Cu4Zn5 (I4/mmm), (110) surface, 11.2-Å-thick slab
functional: SCAN+rVV10
remark: doubtful: it includes the strain energy of another functional's geometry
surface energy: 1.5 J/m2

Ag2S (P212121), (101) surface
functional: DFT (r2SCAN)
surface energy: 0.3 J/m2

Hf3Pt3GaSn2 (Imm2), (101) surface
functional: DFT (r2SCAN)
surface energy: 1.7 J/m2

inverse spinel Mg2TiO4 (Imma), (110) surface
functional: DFT (r2SCAN)
surface energy: 1.1 J/m2

Ca2RhGeSn (C2/m), (010) surface, 6.6-Å-thick slab
functional: r²SCAN+D3(BJ)
remark: doubtful: it includes the strain energy of another functional's geometry
surface energy: 1.3 J/m2

LaYPt2 (Amm2), (010) surface, 3.8-Å-thick slab
functional: HISS
remark: doubtful: it includes the strain energy of another functional's geometry
surface energy: 1.1 J/m2

CaAl2As2O7 (R32), (10-11) surface
functional: DFT (r2SCAN)
surface energy: 0.8 J/m2

Mn2Fe7 (P-3m1), (10-12) surface
functional: DFT (r2SCAN)
surface energy: 2.2 J/m2

BeZnSn2As4 (I-4), (100) surface, 8.6-Å-thick slab
functional: hybrid DFT (HSE06)
surface energy: 0.9 J/m2

NiRh2Se4 (C2/m), (20-1) surface, Se termination above Rh, Se and Ni
functional: DFT (r2SCAN)
surface energy: 0.5 J/m2

TiTaW (P3m1), (11-20) surface, 6.8-Å-thick slab
functional: SevenNet-0 (machine-learned potential)
surface energy: 2.6 J/m2

In5Al7S18 (P1), (010) surface
functional: DFT (r2SCAN)
surface energy: 0.5 J/m2